Simulation summary

According to TASK, monoclinic Sr4GeSeBr2 [P2/m, No. 10] has a median energy of optical excitations of 5.459 eV.
At the HSE06+BSE level, cubic TiSrO3 shows a median energy of optical excitations of 5.878 eV.